Calculated properties

## V2CO (P63/mmc)
PBEsol+DMFT results
electronic heat capacity coefficient: 6.372 mJ/(mol K²)